| Compound | Symmetry | Functional | Result |
|---|---|---|---|
| Hf1 S2 Se2 Sn1 | #10 | rev-vdW-DF2 | conventional cell volume 146.2 Å³; number of formula units Z 1 |
| B2 Cs1 F8 Rb1 | #166 | r²SCAN | unit-cell volume (hexagonal axes) 601.2 Å³; number of atoms in the cell 36 |
| S1 Sn1 | #198 | r²SCAN | unit cell volume 220.9 Å³; number of formula units Z 4 |
| Na2 Si1 Te4 Zn1 | #82 | SCAN0 | unit-cell volume 515.6 Å³; number of atoms in the cell 16 |
| In1 N6 Sc5 | #65 | GGA-PBE | unit cell volume 283.2 Å³; number of formula units Z 2 |
| La2 Pt1 Te1 | #166 | optB88-vdW | unit cell volume (hexagonal axes, 12 atoms) 376.6 Å³; volume per atom 31.39 Å³ |
| IrNi | Pm-3m | r²SCAN | volume of the unit cell 24.65 Å³; number of formula units Z 1; volume per atom 12.33 Å³ |
| As7 Cr3 | #229 | r²SCAN | unit cell volume 630.4 Å³; number of atoms in the cell 40 |
| Li1 Ni1 Si1 Tc1 | #216 | r²SCAN | volume of the unit cell 182.6 Å³; number of formula units Z 4; volume per atom 11.41 Å³ |
| Co2 Ge2 In1 | #12 | HSE | unit cell volume (10 atoms) 149.0 Å³ |
| black As | - | r2SCAN+D3(BJ) | unit cell volume 187.1 Å³; number of atoms in the cell 8 |
| Ti2AlB2 | P-6m2 | r²SCAN | unit cell volume (Z = 1) 60.05 Å³ |
| Se3 Th1 | #11 | rVV10 | unit-cell volume 238.1 Å³; number of atoms in the cell 8; volume per atom 29.76 Å³ |
| Cl6 Lu1 Sb1 | #5 | MACE-MPA-0+D3(BJ) (machine-learned potential) | conventional cell volume (16 atoms) 474.0 Å³ |
| rock-salt ZnS | #225 | MS2 | conventional cell volume (8 atoms) 128.6 Å³; volume per atom 16.08 Å³ |
| Na2AgAuTe2 | P-6m2 | WC | cell volume V 156.0 Å³; number of atoms in the cell 6 |